First-principles data

We ran r2SCAN meta-GGA on CaPt2 (space group P6_3/mmc) and found that its mean interband ε2 from 800 to 2500 nm is 43.

When Ca2Cu2As3 (space group Cmcm) is calculated with r2SCAN meta-GGA, the mean interband ε2 from 800 to 2500 nm is 13.

When Y2MgFeC (space group P4/mmm) is calculated with r2SCAN meta-GGA, the mean interband ε2 from 800 to 2500 nm is 21.

We ran r2SCAN meta-GGA on Ca5Ir2Bi (space group I4/mcm) and found that its mean interband ε2 from 800 to 2500 nm is 19.

When Zr3Ni2Si4 (space group C2/m) is calculated with r2SCAN meta-GGA, the mean interband ε2 from 800 to 2500 nm is 35.

We ran r2SCAN meta-GGA on YCuAl3 (space group Pnma) and found that its mean interband ε2 from 800 to 2500 nm is 38.

We ran r2SCAN meta-GGA on MoMnIr6 (space group P4/mmm) and found that its mean interband ε2 from 800 to 2500 nm is 59.

When Ba2InGa4Ge3 (space group P-4m2) is calculated with r2SCAN meta-GGA, the mean interband ε2 from 800 to 2500 nm is 34.

When Rh2HfSn (space group I4/mmm) is calculated with r2SCAN meta-GGA, the mean interband ε2 from 800 to 2500 nm is 17.

We ran r2SCAN meta-GGA on HfPtIn (space group P-62c) and found that its mean interband ε2 from 800 to 2500 nm is 22.

When Y2Ir2Sn (space group Immm) is calculated with r2SCAN meta-GGA, the mean interband ε2 from 800 to 2500 nm is 25.

When ZrPd12Sn3 (space group P4/mmm) is calculated with r2SCAN meta-GGA, the mean interband ε2 from 800 to 2500 nm is 42.

We ran r2SCAN meta-GGA on CaMg2Ga6 (space group Immm) and found that its mean interband ε2 from 800 to 2500 nm is 20.

When ZrTiAsP (space group P6_3mc) is calculated with r2SCAN meta-GGA, the mean interband ε2 from 800 to 2500 nm is 34.

When ScAg2Ga (space group P6_3/mmc) is calculated with r2SCAN meta-GGA, the mean interband ε2 from 800 to 2500 nm is 29.

When Ca8AlSn2 (space group Immm) is calculated with r2SCAN meta-GGA, the mean interband ε2 from 800 to 2500 nm is 16.